Computed values

r2SCAN run on GaRh3La2 [R-3m] finished: hull distance = 0.0 meV per atom, energy of cohesion = 5.37 eV atom⁻¹, N(EF) = 0.38 per eV per atom, unrenormalised electronic heat capacity coefficient = 5.40 mJ/(mol K²), mass density = 9.53 g/cc
r2SCAN run on Al3GaW3Ge2 [C2] finished: hull distance = 42 meV per atom, energy of cohesion = 5.10 eV atom⁻¹, N(EF) = 0.26 per eV per atom, unrenormalised electronic heat capacity coefficient = 5.49 mJ/(mol K²), mass density = 10.45 g/cc, heat of formation with spin-orbit effects included = -0.052 eV atom⁻¹
r2SCAN run on AmS [Fm-3m] finished: hull distance = 0.0 meV per atom, energy of cohesion = 4.88 eV atom⁻¹, N(EF) = 0.33 per eV per atom, unrenormalised electronic heat capacity coefficient = 1.56 mJ/(mol K²), mass density = 9.42 g/cc, heat of formation with spin-orbit effects included = -2.233 eV atom⁻¹
r2SCAN run on Al15Au3Cu2Y5 [I4mm] finished: hull distance = 1 meV per atom, energy of cohesion = 4.29 eV atom⁻¹, N(EF) = 0.23 per eV per atom, unrenormalised electronic heat capacity coefficient = 13.8 mJ/(mol K²), mass density = 5.51 g/cc, heat of formation with spin-orbit effects included = -0.596 eV atom⁻¹
r2SCAN run on AlGa2Ti9 [P4/mmm] finished: hull distance = 17 meV per atom, energy of cohesion = 4.60 eV atom⁻¹, N(EF) = 0.87 per eV per atom, unrenormalised electronic heat capacity coefficient = 24.6 mJ/(mol K²), mass density = 5.07 g/cc
r2SCAN run on CoMgY [Cmcm] finished: hull distance = 14 meV per atom, energy of cohesion = 3.63 eV atom⁻¹, N(EF) = 0.43 per eV per atom, unrenormalised electronic heat capacity coefficient = 3.06 mJ/(mol K²), mass density = 4.33 g/cc
r2SCAN run on Co5NbTi6 [Immm] finished: hull distance = 63 meV per atom, energy of cohesion = 5.12 eV atom⁻¹, N(EF) = 0.48 per eV per atom, unrenormalised electronic heat capacity coefficient = 13.7 mJ/(mol K²), mass density = 6.73 g/cc
r2SCAN+rVV10 run on PdLaBaSe3 [Cmcm] finished: hull distance = 75 meV per atom, energy of cohesion = 4.95 eV atom⁻¹, N(EF) = 0.74 per eV per atom, unrenormalised electronic heat capacity coefficient = 10.38 mJ/(mol K²), mass density = 6.21 g/cc
r2SCAN run on AlFeMn2 [Pmmm] finished: hull distance = 29 meV per atom, energy of cohesion = 3.84 eV atom⁻¹, N(EF) = 0.49 per eV per atom, unrenormalised electronic heat capacity coefficient = 4.64 mJ/(mol K²), mass density = 6.02 g/cc
r2SCAN run on Ga5Mn6 [C2/m] finished: hull distance = 56 meV per atom, energy of cohesion = 3.22 eV atom⁻¹, N(EF) = 0.53 per eV per atom, unrenormalised electronic heat capacity coefficient = 13.9 mJ/(mol K²), mass density = 6.92 g/cc
r2SCAN run on PaPb2Ba3O9 [P-3m1] finished: hull distance = 37 meV per atom, energy of cohesion = 5.47 eV atom⁻¹, N(EF) = 0.13 per eV per atom, unrenormalised electronic heat capacity coefficient = 4.7 mJ/(mol K²), mass density = 7.87 g/cc, heat of formation with spin-orbit effects included = -2.530 eV atom⁻¹
r2SCAN run on AlZr6S2 [Pnnm] finished: hull distance = 0.0 meV per atom, energy of cohesion = 5.83 eV atom⁻¹, N(EF) = 0.55 per eV per atom, unrenormalised electronic heat capacity coefficient = 11.61 mJ/(mol K²), mass density = 5.98 g/cc
r2SCAN run on Y2CBi [P63/mmc] finished: hull distance = 58 meV per atom, energy of cohesion = 5.27 eV atom⁻¹, N(EF) = 0.27 per eV per atom, unrenormalised electronic heat capacity coefficient = 2.56 mJ/(mol K²), mass density = 7.26 g/cc, heat of formation with spin-orbit effects included = -0.725 eV atom⁻¹
r2SCAN run on Sr2Cu3AuSn4 [P-4m2] finished: hull distance = 30 meV per atom, energy of cohesion = 3.58 eV atom⁻¹, N(EF) = 0.37 per eV per atom, unrenormalised electronic heat capacity coefficient = 8.8 mJ/(mol K²), mass density = 7.56 g/cc, heat of formation with spin-orbit effects included = -0.408 eV atom⁻¹
r2SCAN run on NbPd4Al5 [P4/mmm] finished: hull distance = 55 meV per atom, energy of cohesion = 4.86 eV atom⁻¹, N(EF) = 0.33 per eV per atom, unrenormalised electronic heat capacity coefficient = 7.7 mJ/(mol K²), mass density = 7.39 g/cc
r2SCAN+rVV10 run on Am5NaSe8 [I-4] finished: hull distance = 25 meV per atom, energy of cohesion = 4.37 eV atom⁻¹, N(EF) = 0.94 per eV per atom, unrenormalised electronic heat capacity coefficient = 30.8 mJ/(mol K²), mass density = 9.15 g/cc, heat of formation with spin-orbit effects included = -1.836 eV atom⁻¹
r2SCAN run on B2 ZnPr finished: hull distance = 0.0 meV per atom, N(EF) = 1.03 per eV per atom, unrenormalised electronic heat capacity coefficient = 4.86 mJ/(mol K²), mass density = 6.76 g/cc
r2SCAN run on AlFeMnMo [F-43m] finished: hull distance = 99 meV per atom, energy of cohesion = 4.39 eV atom⁻¹, N(EF) = 0.36 per eV per atom, unrenormalised electronic heat capacity coefficient = 3.40 mJ/(mol K²), mass density = 7.23 g/cc
r2SCAN run on Zr3Rh4Ge4 [Immm] finished: hull distance = 25 meV per atom, energy of cohesion = 5.84 eV atom⁻¹, N(EF) = 0.52 per eV per atom, unrenormalised electronic heat capacity coefficient = 13.6 mJ/(mol K²), mass density = 8.93 g/cc
r2SCAN run on IrZnGe [P4/nmm] finished: hull distance = 57 meV per atom, energy of cohesion = 4.41 eV atom⁻¹, N(EF) = 0.30 per eV per atom, unrenormalised electronic heat capacity coefficient = 2.13 mJ/(mol K²), mass density = 11.5 g/cc, heat of formation with spin-orbit effects included = -0.236 eV atom⁻¹
r2SCAN run on MoGaAl [P1] finished: hull distance = 91 meV per atom, energy of cohesion = 4.20 eV atom⁻¹, N(EF) = 0.27 per eV per atom, unrenormalised electronic heat capacity coefficient = 1.89 mJ/(mol K²), mass density = 7.05 g/cc
r2SCAN run on Sn4AuNi [P21/c] finished: hull distance = 89 meV per atom, energy of cohesion = 3.56 eV atom⁻¹, N(EF) = 0.38 per eV per atom, unrenormalised electronic heat capacity coefficient = 5.34 mJ/(mol K²), mass density = 8.70 g/cc, heat of formation with spin-orbit effects included = -0.042 eV atom⁻¹
r2SCAN run on Zn4PdIr [C2/m] finished: hull distance = 62 meV per atom, energy of cohesion = 3.17 eV atom⁻¹, N(EF) = 0.30 per eV per atom, unrenormalised electronic heat capacity coefficient = 4.20 mJ/(mol K²), mass density = 11.19 g/cc, heat of formation with spin-orbit effects included = -0.313 eV atom⁻¹
r2SCAN run on IrCo [R-3m] finished: hull distance = 46 meV per atom, energy of cohesion = 5.88 eV atom⁻¹, N(EF) = 1.07 per eV per atom, unrenormalised electronic heat capacity coefficient = 5.04 mJ/(mol K²), mass density = 16.29 g/cc, heat of formation with spin-orbit effects included = 0.037 eV atom⁻¹
r2SCAN run on Pd2Co2Zr5 [Cmce] finished: hull distance = 108 meV per atom, energy of cohesion = 5.47 eV atom⁻¹, N(EF) = 0.73 per eV per atom, unrenormalised electronic heat capacity coefficient = 15.39 mJ/(mol K²), mass density = 7.89 g/cc
r2SCAN run on Nb2HfC3 [Immm] finished: hull distance = 3 meV per atom, energy of cohesion = 7.81 eV atom⁻¹, N(EF) = 0.29 per eV per atom, unrenormalised electronic heat capacity coefficient = 4.08 mJ/(mol K²), mass density = 9.54 g/cc, heat of formation with spin-orbit effects included = -0.797 eV atom⁻¹
r2SCAN run on Sn2Pd4Sr3 [C2/m] finished: hull distance = 17 meV per atom, energy of cohesion = 3.90 eV atom⁻¹, N(EF) = 0.54 per eV per atom, unrenormalised electronic heat capacity coefficient = 11.43 mJ/(mol K²), mass density = 6.82 g/cc, heat of formation with spin-orbit effects included = -0.748 eV atom⁻¹
r2SCAN run on MgHf2Ga2 [P4/mbm] finished: hull distance = 38 meV per atom, energy of cohesion = 4.47 eV atom⁻¹, N(EF) = 0.33 per eV per atom, unrenormalised electronic heat capacity coefficient = 3.85 mJ/(mol K²), mass density = 9.27 g/cc, heat of formation with spin-orbit effects included = -0.445 eV atom⁻¹
r2SCAN run on Sc6Co2Sn [Immm] finished: hull distance = 17 meV per atom, energy of cohesion = 4.44 eV atom⁻¹, N(EF) = 0.55 per eV per atom, unrenormalised electronic heat capacity coefficient = 11.70 mJ/(mol K²), mass density = 4.63 g/cc, heat of formation with spin-orbit effects included = -0.346 eV atom⁻¹
r2SCAN run on Y2Co3NiAs4 [P-4m2] finished: hull distance = 88 meV per atom, energy of cohesion = 4.60 eV atom⁻¹, N(EF) = 0.38 per eV per atom, unrenormalised electronic heat capacity coefficient = 8.8 mJ/(mol K²), mass density = 7.59 g/cc
r2SCAN run on NiSmGe [Pnma] finished: hull distance = 13 meV per atom, N(EF) = 0.72 per eV per atom, unrenormalised electronic heat capacity coefficient = 5.10 mJ/(mol K²), mass density = 8.46 g/cc
r2SCAN run on AlIn5Ca6 [Cmmm] finished: hull distance = 29 meV per atom, energy of cohesion = 2.85 eV atom⁻¹, N(EF) = 0.42 per eV per atom, unrenormalised electronic heat capacity coefficient = 11.9 mJ/(mol K²), mass density = 4.19 g/cc